With r2SCAN meta-GGA, we obtain for Ca<sub>5</sub>VN<sub>5</sub> (Pbcm) a 50 K vibrational entropy of 9 J/(mol K), a 100 K vibrational entropy of 46 J/(mol K), a 200 K vibrational entropy of 140 J/(mol K), a 298 K vibrational entropy of 219 J/(mol K), a 600 K vibrational entropy of 387 J/(mol K) and a 1000 K vibrational entropy of 521 J/(mol K). With PBEsol+DMFT, we obtain for Mg<sub>2</sub>RhCoSb<sub>2</sub> (Ibam) a coefficient of the T-linear term in the electronic heat capacity of 19.710 mJ/(mol K²). Calculations on CuAg<sub>3</sub>Br<sub>2</sub>Cl<sub>6</sub> (Cm) with PBEsol+DMFT yield a coefficient of the T-linear term in the electronic heat capacity of 10.50 mJ/(mol K²). With r2SCAN, harmonic, at constant volume, we obtain for Sc<sub>2</sub>CuSe (Cmcm) a r²SCAN-calculated harmonic lattice heat capacity C<sub>v</sub> at 298 K of 94.4 J/(mol K).